Crystal	Symmetry	Theory	Remark	Result	experiment
C₆H₁₀N₄O₆	C2/c	r²SCAN+rVV10	-	calculated minimum vertical gap between the valence and conduction bands 4.09 eV	-
CsNdSnS₄	P2₁/m	HSE	4f levels left out	calculated minimum vertical gap between the valence and conduction bands 3.14 eV; calculated band gap including spin-orbit coupling 3.03 eV; calculated lowest direct bandgap including spin-orbit interaction 3.14 eV	-
Na₃Tl₃HgBr₈	R-3m	HSE	-	calculated minimum vertical gap between the valence and conduction bands 2.93 eV; calculated band gap including spin-orbit coupling 2.66 eV; calculated lowest direct bandgap including spin-orbit interaction 2.89 eV	-
CsTlGeBr2Cl2	I4mm	HSE	-	calculated minimum vertical gap between the valence and conduction bands 2.16 eV; calculated band gap including spin-orbit coupling 2.11 eV; calculated lowest direct bandgap including spin-orbit interaction 2.11 eV	-
TlAlW₂O₈	P-3m1	r²SCAN	-	calculated minimum vertical gap between the valence and conduction bands 5.20 eV; calculated band gap including spin-orbit coupling 5.04 eV	-
NiU2O6	P321	HSE	-	calculated minimum vertical gap between the valence and conduction bands 3.73 eV	-
KNaPdTe₂	Cmc2₁	r²SCAN+rVV10	-	calculated minimum vertical gap between the valence and conduction bands 1.36 eV; calculated band gap including spin-orbit coupling 0.84 eV	-
(XeF2)(IF5)	I4/m	r²SCAN+rVV10	-	calculated minimum vertical gap between the valence and conduction bands 3.84 eV; calculated band gap including spin-orbit coupling 3.62 eV	-
Na₂Pb₃S₄	C2/m	HSE	-	calculated minimum vertical gap between the valence and conduction bands 2.12 eV; calculated band gap including spin-orbit coupling 1.78 eV; calculated lowest direct bandgap including spin-orbit interaction 1.78 eV	-
Mg2ScSe3	C2/m	HSE	-	calculated minimum vertical gap between the valence and conduction bands 0.57 eV	-
C₁₄H₁₅NO₂	Aea2	HSE	-	calculated minimum vertical gap between the valence and conduction bands 3.38 eV; calculated band gap including spin-orbit coupling 3.38 eV	-
La₂O₂(SO₄)	C2/c	PBE+D3	-	calculated minimum vertical gap between the valence and conduction bands 4.93 eV	band gap 5.3 eV (monoclinic)